Calculated properties

r2SCAN run on Ba4MgIn2 (space group R-3m) finished: states at the Fermi level = 1.00 per eV per atom
r2SCAN run on Hf3Pd (space group Cmcm) finished: states at the Fermi level = 0.91 per eV per atom
r2SCAN run on Zr5AgIn3 (space group P63/mcm) finished: states at the Fermi level = 0.94 per eV per atom
r2SCAN run on FeCoAlSi (space group Pmmm) finished: states at the Fermi level = 0.13 per eV per atom
r2SCAN run on La3Ni3Al2 (space group Pnma) finished: states at the Fermi level = 0.73 per eV per atom
r2SCAN+rVV10 run on CaSn2Sb2 (space group Cmcm) finished: states at the Fermi level = 0.32 per eV per atom
r2SCAN run on Sc3MgAl12 (space group P4/mmm) finished: states at the Fermi level = 0.33 per eV per atom
r2SCAN run on LaVSi3 (space group P63/mmc) finished: states at the Fermi level = 0.15 per eV per atom
r2SCAN run on Sr2YMg9 (space group R-3m) finished: states at the Fermi level = 0.65 per eV per atom
r2SCAN run on BaCuN (space group C2/c) finished: states at the Fermi level = 0.024 per eV per atom
r2SCAN run on CaY3Pt4 (space group I4/mmm) finished: states at the Fermi level = 0.45 per eV per atom
r2SCAN run on Y5Au2 (space group C2/c) finished: states at the Fermi level = 0.83 per eV per atom
r2SCAN run on Sc3Ru3Ge2P (space group P-62m) finished: states at the Fermi level = 0.40 per eV per atom
r2SCAN+rVV10 run on La2Pt2Te (space group I4/mmm) finished: states at the Fermi level = 0.49 per eV per atom
r2SCAN run on La8In3Ga (space group Cmc21) finished: states at the Fermi level = 0.98 per eV per atom
r2SCAN run on LaZr4N6 (space group Cmcm) finished: states at the Fermi level = 0.11 per eV per atom